AgTaO3 (C2/c) by hybrid DFT (HSE06) => enthalpy of formation -2.12 eV/atom
ThSiO4 (I41/amd, no. 141) by r2SCAN+rVV10 => shear modulus of elasticity 61 GPa, modulus of elasticity in tension 164 GPa
CuTa2 (I4/mmm, no. 139) by DFT (r2SCAN) => interband contribution to ε2 at 3 eV 17, interband contribution to ε2 at 5 eV 12
Co4GeB (Pnma, no. 62) by DFT (r2SCAN) => volume 10.3 Å³ per atom
MgZnO2 (R-3m), Al on Zn's site, in the growth that favours it most by r2SCAN with HSE06 band edges => formation energy with the Fermi level at midgap -0.41 eV
BiPd4La2Sb3 (P-4m2, no. 115) by DFT (r2SCAN) => volume 23.4 Å³ per atom
FeB-type TiSi (Pnma), +1.6% biaxial strain in the (100) plane, other dimensions held by PET-MAD-S 1.6 (machine-learned potential) => lowest Γ-point phonon frequency excluding acoustic modes (imaginary reported as negative) 158.3 cm-1
SiC2N4(100) with a SiC(100) (F-43m) overlayer by r2SCAN+rVV10 => minimum distance across the interface d_min 1.69 Å
In3O2F5 (Pnma, no. 62), at a temperature of 300 K by DFT (r2SCAN) => frequency at which the normalised accumulated lattice thermal conductivity for 100 nm crystallites reaches 50% 73 cm-1, frequency at which the normalised accumulated lattice thermal conductivity for 100 nm crystallites reaches 90% 202 cm-1
RuGe4P4 (P1, no. 1) by hybrid DFT (HSE06) => calculated band gap 1.91 eV
Nb2CaO4 (Pbcm, no. 57) by DFT (r2SCAN) => pressure shift rate of the highest-frequency vibrational mode 4.1 cm-1/GPa, Gruneisen parameter of the highest phonon mode 0.94, lowest mode gamma of vibrations at 50 cm-1 or higher 0.59, modulus of volume elasticity 164 GPa
TeO2 (C2/c), at 600 K by r2SCAN+rVV10 => median heat-carrier MFP 10 nm, median vg of heat-carrying phonons 2.3 km s⁻¹, median relaxation time of heat-carrying phonons 4.8 ps
Bi2MgSnO6 (P21/c) by DFT (r2SCAN) => hydrostatic pressure coefficient of the energy gap 5.7 meV/GPa, calculated V(dE_g/dV) -0.84 eV, calculated slope of the minimum direct gap vs. ln(V/V0) -2.03 eV, K 146 GPa
CdH10C8O12 (P-1, no. 2) by r2SCAN+rVV10 => ΔE_hull 201 meV atom⁻¹, cohesive energy (E_coh) 4.72 eV/atom, theoretical density 2.33 g/cm3
CaTl2Se2O8 (R-3m) by HISS+SOC (remark: without LO-TO splitting) => maximum zone-center phonon frequency (no LO-TO splitting) 974 cm-1
TlBaSrYCu2O7 (Pm) by r2SCAN+U => average net Bader charge per Tl atom 1.37 e, average net Bader charge per Ba atom 1.56 e, average net Bader charge per Sr atom 1.61 e, average net Bader charge per Y atom 2.24 e, average net Bader charge per Cu atom 1.10 e, average net Bader charge per O atom -1.28 e
interface of AlP0.5Sb0.5 with GaAs0.3125Sb0.6875 grown on InP(001) by HSE06 with spin–orbit coupling => valence band offset of AlP0.5Sb0.5 with respect to GaAs0.3125Sb0.6875 -0.745 eV, calculated band gap Eg of AlP0.5Sb0.5 1.387 eV, calculated band gap Eg of GaAs0.3125Sb0.6875 0.652 eV
Sc2Se2S (C2/m), electrons by r2SCAN with spin–orbit coupling (remark: The undoped crystal's own electrons and holes change the coefficient by 10 μV/K or more up to 10¹⁸ per cm³ at 900 K, and the second set's often at heavier doping and lower temperature too. Those values hang on the gap, and on giving electrons and holes the same relaxation time. r2SCAN usually makes a gap too narrow. HSE06 gives these bands a gap of 1.41 eV) => thermopower at 900 K for a doping level of 1e+18 cm⁻³ -530 uV/K, thermopower at 900 K for a doping level of 1e+19 cm⁻³ -465 uV/K, thermopower at 900 K for a doping level of 1e+20 cm⁻³ -272 uV/K, thermopower at 900 K for a doping level of 1e+21 cm⁻³ -101 uV/K
BaSe2 (I41/amd, no. 141) by r2SCAN+rVV10 => calculated minimum direct band gap 1.50 eV
VMoTiO6 (P42nm, no. 102) by MACE-MPA-0 (machine-learned potential) (remark: doubtful: it relaxed to a cell whose proportions differ from the given one's by over 8%) => volume 11.1 Å³ per atom
Au5PdCa8 (I-4, no. 82) by DFT (r2SCAN) => resistivity–mean free path product along the worst axis 26.0 ×10⁻¹⁶ Ω m²
Co4VHf (F-43m, no. 216) by DFT (r2SCAN) => hafnium electric field gradient (Vzz) 0.00 ×10²¹ V/m², vanadium electric field gradient (Vzz) 0.00 ×10²¹ V/m², cobalt electric field gradient (Vzz) -3.21 ×10²¹ V/m², cobalt electric field gradient (EFG) asymmetry parameter 0.00, size of the Co NMR quadrupolar coupling CQ 32.6 MHz, highest pure quadrupole resonance frequency of cobalt 6.98 MHz
GdVO3 (Pnma), neutral O vacancy, site 8d at 0.19 0.55 0.7, O-rich by r2SCAN+U => Δμ_tot -2 μB
GaBa3O (Pm-3m, no. 221) by DFT (r2SCAN) => theoretical density 5.16 g/cm3, decomposition energy ΔEd (compound minus competing phases) 23 meV atom⁻¹, cohesive energy (E_coh) 3.65 eV/atom, density of states at the Fermi energy 0.70 per eV per atom
NpCs4Br7 (C2/m, no. 12) by r2SCAN+rVV10 shifted to the HSE06 gap => long-wavelength refractive index 1.66, electronic dielectric constant 2.76, n(589 nm) 1.69, Δn(λ → ∞) 0.020, birefringence Δn at 589 nm 0.025, Vd 35
Nb3BaTe3 (P21/m, no. 11) by r2SCAN+rVV10 => average Bader volume of Ba 27.7 Å^3, average Bader volume of Nb 16.8 Å^3, average Bader volume of Te 38.3 Å^3
Si–K–Ti–O glass (28.9 at.% Si, 4.6 at.% K, 2.1 at.% Ti and 64.3 at.% O) by r2SCAN+rVV10 (remark: a learned potential made the glass; the cells have voids) => mean Z*_K 1.19 e, mean Z*_O -1.66 e, mean Z*_Si 3.22 e, mean Z*_Ti 3.64 e
Sn2In3Ni4Sb (P3m1, no. 156), cell parameters taken from Pd4In3Sn2Sb by revTPSS => electronic density of states near the Fermi level (within about 0.2 eV) 0.453 states/eV per atom
Na2YVF8 (Cmmm) by hybrid DFT (HSE06) => calculated band gap 3.67 eV
Al5AgCo (Cm, no. 8) by EAM (force field) (remark: doubtful: it relaxed to a cell whose proportions differ from the given one's by over 8%) => volume 15.8 Å³ per atom
NiCu2Te3 (P21/m, no. 11) by r2SCAN+rVV10 => calculated band gap 0.00 eV
GaGeTe(0001)/Cu2S(102) interface by r2SCAN+rVV10 with HSE06 band edges => valence band offset of GaGeTe with respect to Cu2S 0.12 eV, conduction band offset of GaGeTe with respect to Cu2S -0.40 eV